Within DFT-LDA, Ti<sub>2</sub>Ru<sub>3</sub>Ni<sub>2</sub>Al<sub>3</sub> in P4mm is found to have a DOS near E<sub>F</sub> (about ±0.2 eV) of 0.378 states/eV per atom.

KCeP<sub>4</sub>O<sub>12</sub> in P2<sub>1</sub>/c was studied in r²SCAN+U, where its mean K Bader volume equals 18.6 Å3, its mean Ce Bader volume equals 17.6 Å3, its mean P Bader volume equals 2.9 Å3 and its mean O Bader volume equals 16.3 Å3.

Within r²SCAN+rVV10, InO(OH) in Pmn21 is found to have a modulus of rigidity of 68 GPa and a Young's modulus of 176 GPa.

C<sub>10</sub>H<sub>11</sub>N<sub>3</sub>OS in P-1 was studied in r²SCAN+rVV10, where its mean C Bader volume equals 9.2 Å3, its mean H Bader volume equals 6.6 Å3, its mean O Bader volume equals 12.6 Å3, its mean N Bader volume equals 13.9 Å3 and its mean S Bader volume equals 31.3 Å3.

LaTi2SnC in P4/mmm was studied in r2SCAN meta-GGA (remark: doubtful: the cells may be in different spin or electronic states, so their differences needn't come from the stated change; without LO-TO splitting), where its highest phonon wavenumber at q = 0 (without LO–TO splitting) equals 470 cm⁻¹.

Sc<sub>4</sub>GeTe<sub>4</sub> in C2/m was studied in r²SCAN+D4, where its formation energy from the elements equals -1.34 eV per atom.

Within r2SCAN meta-GGA, the (001) Rb<sub>3</sub>SiTe<sub>3</sub> surface in C2/m is found to have a surface energy per unit area of 0.26 J m⁻².

Within r2SCAN meta-GGA, the (100) TbIrGe<sub>2</sub> surface in Immm (top layer TbIrGe<sub>2</sub>, then TbIrGe<sub>2</sub>) is found to have a workfunction of 4.29 eV.

Within r2SCAN meta-GGA, Am<sub>3</sub>O<sub>4</sub>Br in Cmcm is found to have an n-type DOS effective mass of 3.7 m_e, an effective density of states at the conduction band edge at room temperature of 1.8e+20 cm⁻³, a separation between the lowest conduction band and the next one of the same spin of 0.00 eV, a spin splitting between the conduction band edges of 1.69 eV, a hole effective mass of 12 m_e and a m*<sub>DOS</sub>,h of 12 m_e.

C<sub>12</sub>H<sub>21</sub>NO<sub>3</sub>S in P2<sub>1</sub> was studied in r²SCAN+rVV10 shifted to the HSE06 gap, where its long-wavelength limit of the optical refractive index n<sub>∞</sub> equals 1.61, its optical permittivity ε<sub>opt</sub> equals 2.59, its RI at 589 nm equals 1.62, its birefringence Δn at long wavelengths equals 0.041, its birefringence (λ = 589 nm) equals 0.043 and its V-number equals 58.

Experiment gives CsErZnTe3 (Cmcm) a band gap of 2.12 eV (orthorhombic, approximate). CsErZnTe3 in Cmcm (on the r2SCAN+rVV10 structure) was studied in CAM-B3LYP (remark: 4f levels left out), where its theoretical min. direct gap equals 4.62 eV.

When CoTiO3 (R-3) is measured, the density is 5 g/cm³. Within r²SCAN+U, CoTiO3 in R-3 is found to have an energy above the convex hull of 0.0 meV per atom and a crystallographic density D<sub>x</sub> of 4.97 g/cm³.

Experimentally, MnSe2 (P-3m1) has a saturation moment per atom of 1.3 μB (monolayer, film, approximate, MBE-grown on GaSe-seeded GaAs). Within rVV10, 1T-MnSe2 in P-3m1 (+2.25% biaxial strain in the (0001) plane) is found to have a total magnetic moment per atom of 1.00 μB per atom.

Within r2SCAN meta-GGA, La4PdSn3 in Pmm2 is found to have a N(E<sub>F</sub>) of 0.62 per eV per atom.

Within r2SCAN meta-GGA, CuZn2F6 in P42/mnm is found to have an electron effective mass m* of 32.00 m_e.

Within r2SCAN meta-GGA, Ca4Co2NiC5 in C2/m is found to have a minimum C–C interatomic distance of 1.30 angstrom, a first-neighbor distance r(Co–C) of 1.81 angstrom, a first-neighbor distance r(Ni–C) of 1.85 angstrom and a first-neighbor distance r(Ca–C) of 2.55 angstrom.